[HSE06 hybrid DFT] trigonal ordered Na0.5K2.5P (space group P3m1, trigonal): calculated minimum direct band gap = 0.865 eV
[r2SCAN meta-GGA] orthorhombic Nb2TiSr2Cs2O10 (space group Fmm2, orthorhombic), (100) slab: γ_surf = 0.08 J m-2
[PBE0] β-Ga2O3 (space group C2/m), Li on Ga's site next to interstitial Li (remark: the host may rearrange around Li_Ga–Li_i(+2)): (2+/+) thermodynamic transition level above the valence band edge = 1.05 eV
[r2SCAN meta-GGA] triclinic Os2MnO8 (space group P-1, triclinic): Weiss temperature = -226 K